DFT results

[PBEsol, fully quasi-harmonic] Rh2Te3 (R-3c): full-QHA αV/3 at 300 K (PBEsol) = 7.3 ppm/°C
[GGA-PBEsol] rock-salt YbAs: full-QHA αV/3 at 300 K (PBEsol) = 14.5 ppm/°C, proportion of the expansion from γ > 0 modes offset by γ < 0 modes at 300 K in PBEsol = 0.0 %